Simulation summary

According to HSE06, CoGa2S4 (I-4) has a high-frequency relative permittivity of 5.57, an optical index n of 2.36, an optical anisotropy Δn of 0.022, a normal-incidence reflectance below the band gap of 0.164 and an electronic dipole polarizability of 20.8 Å³ per formula unit.

At the HSE06 level, Mg2GaVO6 (R3) shows a high-frequency relative permittivity of 4.36, an optical index n of 2.09, an optical anisotropy Δn of 0.077, a normal-incidence reflectance below the band gap of 0.124 and an electronic dipole polarizability of 12.6 Å³ per formula unit.

According to r2SCAN, CsH3P2O6 (P-1) has a high-frequency relative permittivity of 2.40, a phonon contribution to the static permittivity of 5.52, an optical index n of 1.55, an optical anisotropy Δn of 0.026, a normal-incidence reflectance below the band gap of 0.046 and an electronic dipole polarizability of 13.0 Å³ per formula unit.

According to r2SCAN, half-Heusler VCoSn (F-43m) has a high-frequency relative permittivity of 27.5, a phonon contribution to the static permittivity of 16.8, an optical index n of 5.25, an optical anisotropy Δn of 0.000, a normal-incidence reflectance below the band gap of 0.462 and an electronic dipole polarizability of 10.3 Å³ per formula unit.

According to HSE06, MnSbS2Br (C2/m, no. 12) has a high-frequency relative permittivity of 7.47, an optical index n of 2.73, an optical anisotropy Δn of 0.484, a normal-incidence reflectance below the band gap of 0.215 and an electronic dipole polarizability of 18.6 Å³ per formula unit.

At the r2SCAN and r2SCAN+rVV10 level, C24H20BRb (I-42m, no. 121) shows a high-frequency relative permittivity of 2.73, a phonon contribution to the static permittivity of 0.22, an optical index n of 1.65, an optical anisotropy Δn of 0.017, a normal-incidence reflectance below the band gap of 0.060 and an electronic dipole polarizability of 42.2 Å³ per formula unit.

At the r2SCAN+U+rVV10 and HSE06 level, C5H11MnNO6 (Cc) shows a high-frequency relative permittivity of 2.34, a phonon contribution to the static permittivity of 2.67, an optical index n of 1.53, an optical anisotropy Δn of 0.048, a normal-incidence reflectance below the band gap of 0.044 and an electronic dipole polarizability of 16.3 Å³ per formula unit.

At the HSE06 level, Cu2HgSiTeS3 (Cm, no. 8) shows a high-frequency relative permittivity of 7.76, an optical index n of 2.79, an optical anisotropy Δn of 0.210, a normal-incidence reflectance below the band gap of 0.222 and an electronic dipole polarizability of 28.1 Å³ per formula unit.

At the HSE06 level, CaZnFe(AsO4)2(O2) (P-1, no. 2) shows a high-frequency relative permittivity of 3.49, an optical index n of 1.87, an optical anisotropy Δn of 0.198, a normal-incidence reflectance below the band gap of 0.092 and an electronic dipole polarizability of 19.9 Å³ per formula unit.

At the HSE06 level, layered hexagonal MgMoN2 shows a high-frequency relative permittivity of 10.8, an optical index n of 3.29, an optical anisotropy Δn of 1.191, a normal-incidence reflectance below the band gap of 0.285 and an electronic dipole polarizability of 7.06 Å³ per formula unit.

At the HSE06 level, BiVO4 (Cmcm, no. 63) shows a high-frequency relative permittivity of 4.51, an optical index n of 2.12, an optical anisotropy Δn of 0.044, a normal-incidence reflectance below the band gap of 0.130 and an electronic dipole polarizability of 12.4 Å³ per formula unit. Experiment gives BiVO4 (phase not stated) a refractive index of 2.45 (single crystal, at 670 nm, mean refractive index).

At the HSE06 level, MgAlO(PO4) (P21/c, no. 14) shows a high-frequency relative permittivity of 2.40, an optical index n of 1.55, an optical anisotropy Δn of 0.015, a normal-incidence reflectance below the band gap of 0.046 and an electronic dipole polarizability of 7.34 Å³ per formula unit.

At the r2SCAN and r2SCAN+rVV10 level, Ba5As2O2 (Ima2, no. 46) shows a high-frequency relative permittivity of 6.56, a phonon contribution to the static permittivity of 15.7, an optical index n of 2.56, an optical anisotropy Δn of 0.067, a normal-incidence reflectance below the band gap of 0.192 and an electronic dipole polarizability of 44.3 Å³ per formula unit.

At the r2SCAN level, Ba3V2O8 (R-3m) shows a high-frequency relative permittivity of 3.68, a lowest zone-center optical phonon frequency of 41 cm⁻¹ and a maximum zone-center phonon frequency with LO-TO splitting of 934 cm⁻¹.

At the r2SCAN and r2SCAN+rVV10 level, BaSrS2 (R-3m, no. 166) shows a high-frequency relative permittivity of 4.39, a phonon contribution to the static permittivity of 7.05, an optical index n of 2.09, an optical anisotropy Δn of 0.004, a normal-incidence reflectance below the band gap of 0.125 and an electronic dipole polarizability of 15.1 Å³ per formula unit.

At the r2SCAN and HSE06 level, K3GdF6 (P21/c, no. 14) shows a high-frequency relative permittivity of 1.92, an optical index n of 1.38, an optical anisotropy Δn of 0.008, a normal-incidence reflectance below the band gap of 0.026, an electronic dipole polarizability of 10.5 Å³ per formula unit and a frequency of the highest polar LO mode of 441 cm⁻¹.

At the r2SCAN level, RbBe2F5 (C2) shows a high-frequency relative permittivity of 1.84, a phonon contribution to the static permittivity of 2.67, an optical index n of 1.36, an optical anisotropy Δn of 0.007, a normal-incidence reflectance below the band gap of 0.023 and an electronic dipole polarizability of 5.87 Å³ per formula unit. When RbBe2F5 (phase not stated) is measured, the refractive index is 1.332 (mean index).

According to HSE06, CaCoF4 (I41/a, no. 88) has a high-frequency relative permittivity of 2.26, an optical index n of 1.50, an optical anisotropy Δn of 0.002, a normal-incidence reflectance below the band gap of 0.040 and an electronic dipole polarizability of 5.31 Å³ per formula unit.

According to r2SCAN and r2SCAN+rVV10, GeTe (Pnma) has a high-frequency relative permittivity of 17.9, a phonon contribution to the static permittivity of 5.99, an optical index n of 4.23, an optical anisotropy Δn of 1.068, a normal-incidence reflectance below the band gap of 0.381 and an electronic dipole polarizability of 11.5 Å³ per formula unit. In the lab, GeTe (R3m) shows an electronic permittivity of 36 (295 K). In the lab, GeTe (distorted rock-salt, R3m) shows a refractive index of 6 (electronic part, low-frequency (long-wavelength) limit).

According to r2SCAN+U and HSE06, MnP2O6 (C2/c, no. 15) has a high-frequency relative permittivity of 2.64, a phonon contribution to the static permittivity of 3.71, an optical index n of 1.63, an optical anisotropy Δn of 0.019, a normal-incidence reflectance below the band gap of 0.057 and an electronic dipole polarizability of 9.22 Å³ per formula unit. Measurements on MnP2O6 (amorphous) find a refractive index of 1.577 (at 546.06 nm, melt-quenched glass).

According to HSE06, Ca2Ta2O7 (Cmcm) has a high-frequency relative permittivity of 3.90, an optical index n of 1.98, an optical anisotropy Δn of 0.054, a normal-incidence reflectance below the band gap of 0.108 and an electronic dipole polarizability of 17.3 Å³ per formula unit.

At the r2SCAN level, Mg4(BH4)(BO3)2F (P2) shows a high-frequency relative permittivity of 2.08.

According to HSE06, NiTiF6 (R-3) has a high-frequency relative permittivity of 2.49, an optical index n of 1.58, an optical anisotropy Δn of 0.017, a normal-incidence reflectance below the band gap of 0.050 and an electronic dipole polarizability of 8.00 Å³ per formula unit.

According to HSE06, Li4P2O7 (P-1, no. 2) has a high-frequency relative permittivity of 2.29, an optical index n of 1.51, an optical anisotropy Δn of 0.018, a normal-incidence reflectance below the band gap of 0.042 and an electronic dipole polarizability of 10.2 Å³ per formula unit.

At the HSE06 level, Sb2SeS2 (R-3m) shows a high-frequency relative permittivity of 16.1, an optical index n of 4.02, an optical anisotropy Δn of 1.322, a normal-incidence reflectance below the band gap of 0.362 and an electronic dipole polarizability of 25.2 Å³ per formula unit.

According to PBEsol+U, EuZrS3 (Pnma, no. 62) has a high-frequency relative permittivity of 10.2, a phonon contribution to the static permittivity of 40.6, an optical index n of 3.20, an optical anisotropy Δn of 0.136, a normal-incidence reflectance below the band gap of 0.274 and an electronic dipole polarizability of 20.4 Å³ per formula unit.

At the r2SCAN level, KSr4(BO3)3 (Ama2, no. 40) shows a high-frequency relative permittivity of 2.93, a phonon contribution to the static permittivity of 7.29, an optical index n of 1.71, an optical anisotropy Δn of 0.036, a normal-incidence reflectance below the band gap of 0.069 and an electronic dipole polarizability of 21.3 Å³ per formula unit.

At the r2SCAN and r2SCAN+rVV10 level, C7H3N2O6Rb (C2/c, no. 15) shows a high-frequency relative permittivity of 2.68, a phonon contribution to the static permittivity of 1.35, an optical index n of 1.64, an optical anisotropy Δn of 0.322, a normal-incidence reflectance below the band gap of 0.058 and an electronic dipole polarizability of 19.5 Å³ per formula unit.

According to HSE06, Cu2B2TeSe3 (P21) has a high-frequency relative permittivity of 8.02, a lowest zone-center optical phonon frequency of 66 cm⁻¹ and a maximum zone-center phonon frequency with LO-TO splitting of 644 cm⁻¹.

At the HSE06 level, In6TeO12 (R-3, no. 148) shows a high-frequency relative permittivity of 4.07, an optical index n of 2.02, an optical anisotropy Δn of 0.022, a normal-incidence reflectance below the band gap of 0.114 and an electronic dipole polarizability of 28.2 Å³ per formula unit.

At the r2SCAN level, LaHfO2N (I212121, no. 24) shows a high-frequency relative permittivity of 5.81, a phonon contribution to the static permittivity of 37.3, an optical index n of 2.41, an optical anisotropy Δn of 0.142, a normal-incidence reflectance below the band gap of 0.171 and an electronic dipole polarizability of 10.2 Å³ per formula unit.

According to HSEsol, Cd4BeTe5 (I-4, no. 82) has a high-frequency relative permittivity of 7.23, a lowest zone-center optical phonon frequency of 48 cm⁻¹ and a maximum zone-center phonon frequency with LO-TO splitting of 440 cm⁻¹.